Cu6ZnGa2 (C2/m)
functional: r²SCAN
energy above the ground-state hull: 24 meV per atom
cohesive energy: 3.48 eV atom⁻¹
electronic DOS g(E_F): 0.25 per eV per atom
unenhanced Sommerfeld coefficient γ: 5.22 mJ/(mol K²)
D_calc: 8.77 g/cm3

Y6Fe2Ge (Immm)
functional: r²SCAN
energy above the ground-state hull: 117 meV per atom
cohesive energy: 4.38 eV atom⁻¹
electronic DOS g(E_F): 0.52 per eV per atom
unenhanced Sommerfeld coefficient γ: 11.07 mJ/(mol K²)
D_calc: 5.22 g/cm3

Ta2NbVN4 (P4mm)
functional: PBEsol+DMFT
remark: not the ground state
linear specific heat coefficient γ: 19.536 mJ/(mol K²)

Pd3GaAs (Pmc21)
functional: r²SCAN
energy above the ground-state hull: 92 meV per atom
cohesive energy: 4.05 eV atom⁻¹
electronic DOS g(E_F): 0.37 per eV per atom
unenhanced Sommerfeld coefficient γ: 4.30 mJ/(mol K²)
D_calc: 8.96 g/cm3

Sr3MgSn6 (R-3c)
functional: r²SCAN
energy above the ground-state hull: 85 meV per atom
cohesive energy: 3.16 eV atom⁻¹
electronic DOS g(E_F): 0.42 per eV per atom
unenhanced Sommerfeld coefficient γ: 10.0 mJ/(mol K²)
D_calc: 5.44 g/cm3
formation enthalpy with spin-orbit coupling: -0.497 eV atom⁻¹

CrFe2Pt (I-4m2)
functional: r²SCAN
energy above the ground-state hull: 88 meV per atom
cohesive energy: 4.78 eV atom⁻¹
electronic DOS g(E_F): 0.76 per eV per atom
unenhanced Sommerfeld coefficient γ: 7.16 mJ/(mol K²)
D_calc: 11.25 g/cm3
formation enthalpy with spin-orbit coupling: -0.155 eV atom⁻¹

Ga2V4O9 (C2/c)
functional: r2SCAN+U
vibrational contribution to the entropy at 50 K: 8 J/(mol K)
vibrational contribution to the entropy at 100 K: 39 J/(mol K)
vibrational contribution to the entropy at 200 K: 141 J/(mol K)
vibrational contribution to the entropy at 298 K: 240 J/(mol K)
vibrational contribution to the entropy at 600 K: 464 J/(mol K)
vibrational contribution to the entropy at 1000 K: 645 J/(mol K)

La6NiIn2 (P-62m)
functional: r²SCAN
energy above the ground-state hull: 36 meV per atom
cohesive energy: 4.06 eV atom⁻¹
electronic DOS g(E_F): 0.80 per eV per atom
unenhanced Sommerfeld coefficient γ: 16.83 mJ/(mol K²)
D_calc: 6.55 g/cm3

CuAlTiS4 (Imma)
functional: r²SCAN
heat capacity C_v at 50 K: 29.4 J/(mol K)
heat capacity C_v at 100 K: 80.5 J/(mol K)
heat capacity C_v at 200 K: 135.8 J/(mol K)
heat capacity C_v at 298 K: 154.7 J/(mol K)
heat capacity C_v at 600 K: 169.4 J/(mol K)
heat capacity C_v at 1000 K: 172.9 J/(mol K)

Y4PSe3 (I4/mmm)
functional: r²SCAN
energy above the ground-state hull: 17 meV per atom
cohesive energy: 5.46 eV atom⁻¹
electronic DOS g(E_F): 0.37 per eV per atom
unenhanced Sommerfeld coefficient γ: 6.96 mJ/(mol K²)
D_calc: 5.47 g/cm3

Sc4AlN3 (P63/mmc)
functional: r2SCAN, harmonic, at constant volume
lattice specific heat at 298 K in the harmonic approximation (r2SCAN): 157.6 J/(mol K)

Mo2P3 (Amm2)
functional: PBEsol+DMFT
linear specific heat coefficient γ: 2.820 mJ/(mol K²)

α-AlF3 (R-3c)
functional: r²SCAN
average linear thermal expansion coefficient at room temperature: 17.53 ×10⁻⁶ K⁻¹
linear thermal expansivity normal to the c-axis at room temperature: 25.45 ×10⁻⁶ K⁻¹
α_c at room temperature: 1.687 ×10⁻⁶ K⁻¹
mean Gruneisen parameter ⟨γ⟩ (300 K): 0.710
C_p(300 K): 74.08 J/(mol K)
entropy S at T = 298.15 K: 64.24 J/(mol K)
measured: heat capacity 75.122 J/(mol K) (298.15 K), standard entropy 66.44 J/(mol K) (298 K)

V2Ni10AsP (I4/mmm)
functional: PBEsol+DMFT
linear specific heat coefficient γ: 79.24 mJ/(mol K²)

Pd3Cu2Au3 (Immm)
functional: r²SCAN
energy above the ground-state hull: 0.0 meV per atom
cohesive energy: 3.93 eV atom⁻¹
electronic DOS g(E_F): 0.26 per eV per atom
unenhanced Sommerfeld coefficient γ: 4.96 mJ/(mol K²)
D_calc: 14.35 g/cm3
formation enthalpy with spin-orbit coupling: -0.145 eV atom⁻¹

LaCuP (P63/mmc)
functional: r²SCAN
energy above the ground-state hull: 86 meV per atom
cohesive energy: 4.87 eV atom⁻¹
electronic DOS g(E_F): 0.75 per eV per atom
unenhanced Sommerfeld coefficient γ: 5.28 mJ/(mol K²)
D_calc: 6.45 g/cm3

Cu4PdO5 (P42/m)
functional: r2SCAN, quasi-harmonic to first order, at constant pressure, with the electrons' part, if any
r2SCAN isobaric heat capacity at room temperature: 197 J/(mol K)

Ni2Cu (P-3m1)
functional: PBEsol+DMFT
linear specific heat coefficient γ: 41.61 mJ/(mol K²)

CuH10C10P2O2I (C2)
functional: r2SCAN+rVV10
heat capacity C_v at 50 K: 86 J/(mol K)
heat capacity C_v at 100 K: 140 J/(mol K)
heat capacity C_v at 200 K: 216 J/(mol K)
heat capacity C_v at 298 K: 286 J/(mol K)
heat capacity C_v at 600 K: 432 J/(mol K)
heat capacity C_v at 1000 K: 523 J/(mol K)

Hf3CoRhCuAl3 (P-6)
functional: r²SCAN
energy above the ground-state hull: 2 meV per atom
cohesive energy: 5.52 eV atom⁻¹
electronic DOS g(E_F): 0.22 per eV per atom
unenhanced Sommerfeld coefficient γ: 4.68 mJ/(mol K²)
D_calc: 9.67 g/cm3
formation enthalpy with spin-orbit coupling: -0.638 eV atom⁻¹

GaSi3N5 (Pm)
functional: PET-MAD, harmonic, on a structure that the potential relaxed and DFT didn't
first phononic band gap edge ratio from a machine-learned interatomic potential (upper/lower, 1 when there is no gap): 1
vibrational zero-point energy calculated with a machine learning force field: 104.9 meV per atom
vibrational contribution to the entropy at T = 298 K (ML potential): 95.4 J/(mol K)

FeNiP4 (P2/m)
functional: r²SCAN
energy above the ground-state hull: 15 meV per atom
cohesive energy: 4.23 eV atom⁻¹
electronic DOS g(E_F): 0.14 per eV per atom
unenhanced Sommerfeld coefficient γ: 1.98 mJ/(mol K²)
D_calc: 4.98 g/cm3

TiFe3Al2 (P4/mmm), (001) plane strained biaxially by -3.6%, remaining dimensions unchanged
functional: PBEsol+DMFT
linear specific heat coefficient γ: 26.160 mJ/(mol K²)

V3CrFe2 (Cmmm)
functional: r²SCAN
energy above the ground-state hull: 11 meV per atom
cohesive energy: 4.54 eV atom⁻¹
electronic DOS g(E_F): 0.70 per eV per atom
unenhanced Sommerfeld coefficient γ: 9.96 mJ/(mol K²)
D_calc: 6.86 g/cm3

Y4CTe2S (P2/m)
functional: r²SCAN
energy above the ground-state hull: 15 meV per atom
cohesive energy: 5.49 eV atom⁻¹
electronic DOS g(E_F): 0.33 per eV per atom
unenhanced Sommerfeld coefficient γ: 6.24 mJ/(mol K²)
D_calc: 5.71 g/cm3
formation enthalpy with spin-orbit coupling: -1.532 eV atom⁻¹

Zr5Sn3C (P63/mcm)
functional: r²SCAN
energy above the ground-state hull: 0.0 meV per atom
cohesive energy: 5.86 eV atom⁻¹
electronic DOS g(E_F): 0.64 per eV per atom
unenhanced Sommerfeld coefficient γ: 13.50 mJ/(mol K²)
D_calc: 7.51 g/cm3
formation enthalpy with spin-orbit coupling: -0.768 eV atom⁻¹

La3SiN (P4/mbm)
functional: r2SCAN+rVV10
energy above the ground-state hull: 24 meV per atom
cohesive energy: 5.45 eV atom⁻¹
electronic DOS g(E_F): 0.64 per eV per atom
unenhanced Sommerfeld coefficient γ: 7.50 mJ/(mol K²)
D_calc: 6.12 g/cm3

La4Co2Cu (Cmcm)
functional: r²SCAN
energy above the ground-state hull: 138 meV per atom
cohesive energy: 4.11 eV atom⁻¹
electronic DOS g(E_F): 0.83 per eV per atom
unenhanced Sommerfeld coefficient γ: 13.65 mJ/(mol K²)
D_calc: 6.66 g/cm3

AgInSeS (Cc)
functional: r2SCAN+rVV10
vibrational contribution to the entropy at 50 K: 35.6 J/(mol K)
vibrational contribution to the entropy at 100 K: 73.2 J/(mol K)
vibrational contribution to the entropy at 200 K: 128.0 J/(mol K)
vibrational contribution to the entropy at 298 K: 164.4 J/(mol K)
vibrational contribution to the entropy at 600 K: 232.0 J/(mol K)
vibrational contribution to the entropy at 1000 K: 282.8 J/(mol K)

SiO2 (I-42d), element: O
functional: r2SCAN, harmonic
upper-to-lower edge frequency ratio of the lowest phonon band gap (r2SCAN, 1 if no gap): 1.07
phonon zero-point energy computed with the r2SCAN functional: 105.6 meV per atom
r2SCAN vibrational entropy at 298 K: 41.7 J/(mol K)
mean vibration frequency of oxygen atoms with the r²SCAN meta-GGA: 545 cm-1
mean force constant of O (r2SCAN): 420 N/m
one-dimensional root-mean-square displacement of oxygen at 0 K from r2SCAN: 0.0611 angstrom
measured: SiO2 (quartz, P3121): standard entropy 41.4 J/(mol K) (298 K, calorimetry)

MgRh2Ga (Fm-3m)
functional: r²SCAN
energy above the ground-state hull: 0.0 meV per atom
cohesive energy: 4.59 eV atom⁻¹
electronic DOS g(E_F): 0.28 per eV per atom
unenhanced Sommerfeld coefficient γ: 2.60 mJ/(mol K²)
D_calc: 8.97 g/cm3

LaY4Al5 (P4/mmm)
functional: r²SCAN
energy above the ground-state hull: 49 meV per atom
cohesive energy: 4.26 eV atom⁻¹
electronic DOS g(E_F): 0.35 per eV per atom
unenhanced Sommerfeld coefficient γ: 8.2 mJ/(mol K²)
D_calc: 4.32 g/cm3